[r2SCAN] Co3Au2Ga8 (space group Cmmm, No. 65): magnetic moment per formula unit = 0.00 μB
[r2SCAN] CeHf2O6 (space group Pca21, No. 29): total spin moment = 0.00 μB/formula unit
[rev-vdW-DF2+SOC] RbMnSb (space group P4/nmm, No. 129): net magnetic moment = 0.00 μB per formula unit
[r2SCAN+U] FeV(BO3)2 (space group R-3, No. 148): total magnetic moment = 3.0 μB/formula unit